Simulation summary

compound & symmetry & method & remark & result \\
\hline
rock-salt zirconium mononitride & Fm$\bar{3}$m, no. 225 & r2SCAN+rVV10 & - & unit cell volume 96.12 Å³; number of atoms in the cell 8 \\
Na$_2$SrSe$_2$ & P$\bar{3}$m1, no. 164 & HSE06 & - & unit cell volume 138.9 Å³; number of atoms in the cell 5 \\
BaTl$_2$Sb & P4/mmm, no. 123 & r2SCAN+rVV10 & - & unit cell volume 129.9 Å³; number of formula units Z 1 \\
Y$_2$CuGa & Fm$\bar{3}$m, no. 225 & PBEsol & - & volume of the unit cell (16 atoms) 340.1 Å³ \\
CrMoSi$_4$C$_6$ & P3m1, no. 156 & TM & - & unit cell volume (12 atoms) 129.9 Å³ \\
GeZrO4 & Cmmm & PBEsol & - & conventional cell volume (12 atoms) 133.6 Å³; volume per atom 11.13 Å³ \\
Zr$_3$AlO & Pm$\bar{3}$m, no. 221 & r2SCAN+rVV10 & - & unit cell volume 86.85 Å³; number of atoms in the cell 5 \\
RuPdNi$_2$ & P4/mmm, no. 123 & r2SCAN-L & doubtful: a missing or small moment may come from starting with too little spin, or none & cell volume (Z = 1) 50.56 Å³ \\
RuRh$_2$Ga$_3$ & P4/mmm, no. 123 & HSE06 & - & volume of the conventional unit cell (Z = 1) 80.53 Å³; volume per atom 13.42 Å³ \\
K$_3$LiO$_2$ & Pn$\bar{3}$m, no. 224 & r2SCAN & - & unit cell volume 230.5 Å³; number of atoms in the cell 12; volume per atom 19.21 Å³ \\
SnZn$_3$S$_4$ & P$\bar{4}$3m, no. 215 & HISS+SOC & - & volume of the conventional unit cell 181.7 Å³; number of atoms in the cell 8 \\
hexagonal hafnium diboride & - & r2SCAN & - & unit cell volume (Z = 1) 29.64 Å³ \\
PtCo$_7$Ge$_7$Si & Cm, no. 8 & PBEsol & - & cell volume V (Z = 2) 414.9 Å³ \\
Nb$_2$W$_3$Ta$_4$ & P$\bar{3}$m1, no. 164 & N12 & - & conventional cell volume 152.1 Å³; number of formula units Z 1 \\
Ba$_2$CoSi & R3m, no. 160 & BEEF-vdW & - & unit cell volume (hexagonal axes, Z = 3) 405.8 Å³ \\
bcc iron & - & EAM (force field) & - & unit cell volume 23.56 Å³; number of atoms in the cell 2; volume per atom 11.78 Å³ \\